First-principles data

FeNi (I41/amd)
functional: r²SCAN
volume of the unit cell: 90.40 Å³
number of atoms in the cell: 8
volume per atom: 11.30 Å³

GeNbTe6 (No. 6)
functional: r²SCAN
volume of the unit cell (8 atoms): 238.0 Å³

silver cadmium gallium selenide AgCdGaSe3 (No. 8)
functional: r²SCAN
volume of the unit cell (Z = 2): 315.0 Å³

wurtzite MgTe
functional: MACE-MPA-0 (machine-learned potential)
volume of the unit cell: 137.9 Å³
number of atoms in the cell: 4

La2SiTe (No. 123)
functional: r2SCAN+rVV10
volume of the unit cell: 128.1 Å³
number of atoms in the cell: 4

Mg2Zr2Au2AgZn (No. 115)
functional: HSEsol
volume of the unit cell (8 atoms): 144.1 Å³

CaLaIr (I4mm)
functional: r²SCAN
volume of the unit cell (Z = 2): 173.8 Å³
volume per atom: 28.96 Å³

Fe-Co-Ni compound Fe4Co3Ni (No. 139)
functional: PBE
volume of the unit cell: 184.6 Å³
number of atoms in the cell: 16
volume per atom: 11.54 Å³

KBi2CuS4 (Cmc21)
functional: PBEsol
volume of the unit cell (32 atoms): 764.2 Å³

Cu2CdGeS3Se (No. 8)
functional: PBEsol
volume of the unit cell (16 atoms): 321.8 Å³

Zr-Ru-Be compound ZrRu2Be (No. 225)
functional: LDA
volume of the unit cell (16 atoms): 217.9 Å³

sodium neptunium molybdenum oxide Na2NpMoO6 (No. 14)
functional: r²SCAN
volume of the unit cell: 254.4 Å³
number of atoms in the cell: 20

gold gallium titanium sulfide AuGaTiS4 (No. 14)
functional: r2SCAN+rVV10
volume of the unit cell: 610.7 Å³
number of formula units Z: 4

scandium aluminum gallium oxide Sc2AlGaO6 (No. 146)
functional: PBEsol
volume of the unit cell (hexagonal axes): 309.8 Å³
number of formula units Z: 3

TiNb2Mo3 (P4/mmm)
functional: PET-OMAD-S (machine-learned potential)
volume of the unit cell (6 atoms): 95.87 Å³
volume per atom: 15.98 Å³

InAlPAs (No. 25)
functional: PBE
volume of the unit cell: 99.34 Å³
number of formula units Z: 1
volume per atom: 24.84 Å³

strontium aluminum silicide Sr3Al2Si4 (No. 12)
functional: r²SCAN
volume of the unit cell: 433.8 Å³
number of formula units Z: 2

magnesium lead tin sulfide MgPb2Sn3S6 (No. 123)
functional: PET-MAD-S 1.6 (machine-learned potential)
volume of the unit cell (Z = 1): 294.9 Å³
volume per atom: 24.57 Å³

cobalt carbide Co3C2 (No. 194)
functional: r²SCAN
volume of the unit cell: 114.9 Å³
number of formula units Z: 2

NaSc(SeO3)2 (Pnma)
functional: PBE0
volume of the unit cell (Z = 4): 581.6 Å³

beta-cristobalite SiO2 (No. 122)
functional: MACE-MPA-0 (machine-learned potential)
volume of the unit cell: 189.5 Å³
number of atoms in the cell: 12

CrAsO4 (No. 62)
functional: r2SCAN+U
volume of the unit cell (Z = 4): 269.8 Å³

niobium germanide Nb3Ge (No. 63)
functional: r2SCAN+D3(BJ)-ATM
volume of the unit cell (Z = 4): 270.9 Å³
volume per atom: 16.93 Å³

molybdenum antimonide Mo4Sb (No. 129)
functional: r²SCAN
volume of the unit cell: 179.0 Å³
number of atoms in the cell: 10
volume per atom: 17.90 Å³